Calculated properties

[HSEsol] Tl2Cu2SnS4 (Ibam): magnetic moment = 0.00 μB/formula unit
[r2SCAN+rVV10] RbHgRhCl6 (Imma): magnetic moment = 0.00 μB/formula unit
[DFT (PBEsol)] CoPtNi2Al2 (P4mm) (remark: another spin order may be lower): magnetic moment = 1.43 μB/formula unit
[rev-vdW-DF2] Co2HfV (P4/mmm) (remark: another spin order may be lower): magnetic moment = 3.01 μB/formula unit
[DFT (PBEsol)] NdNi2Sb2 (P4/nmm) (remark: other calculations of this phase find no net moment): magnetic moment = 3.41 μB/formula unit
[AM05] tetragonal cerium dicarbide: magnetic moment = 0.00 μB/formula unit
[WC] La2TiMnO6 (Fm-3m) (remark: other calculations of this phase find no net moment): magnetic moment = 1.01 μB/formula unit
[AM05] Pb2CuReO6 (Fm-3m): magnetic moment = 0.40 μB/formula unit
[MS-B86bl] ZnNi5 (R32) (remark: another spin order may be lower): magnetic moment = 2.55 μB/formula unit
[DFT (r2SCAN)] FeB-type hafnium monosilicide (Pnma): magnetic moment = 0.00 μB/formula unit
[HSEsol] Mn3Ga2Si (Cmmm) (remark: another spin order may be lower): magnetic moment = 11.22 μB/formula unit
[DFT (r2SCAN)] LiLu2CuTe4 (P3m1): magnetic moment = 0.00 μB/formula unit
[DFT (r2SCAN)] V5P3 (P63/mcm): magnetic moment = 0.09 μB/formula unit
[r2SCAN+rVV10] Sr2GeS4 (P2_1): magnetic moment = 0.00 μB/formula unit
[DFT (r2SCAN)] strontium molybdate(IV) (Pnma): magnetic moment = 0.00 μB/formula unit
[DFT-LDA] Mg2VBr6 (C2/m) (remark: other calculations of this phase find no net moment): magnetic moment = 3.00 μB/formula unit
[r2SCAN+rVV10] Hg3BeTe4 (P-43m): magnetic moment = 0.00 μB/formula unit
[r2SCAN+rVV10] Ba2Ge2Te5 (Pna2_1): magnetic moment = 0.00 μB/formula unit
[DFT (r2SCAN)] Nb6SiTe (Pm-3): magnetic moment = 0.00 μB/formula unit
[r2SCAN+rVV10] InAlSe2S (P6_1): magnetic moment = 0.00 μB/formula unit
[r2SCAN+rVV10] Ag4Sn (R-3m): magnetic moment = 0.00 μB/formula unit
[hybrid DFT (HSE06)] Li2ZnGa2O5 (Cm): magnetic moment = 0.00 μB/formula unit
[DFT (r2SCAN)] PbMn2O6 (P-31m) (remark: not the ground state): magnetic moment = 6.00 μB/formula unit
[DFT (PBEsol)] ScCoPdAl (F-43m): magnetic moment = 0.46 μB/formula unit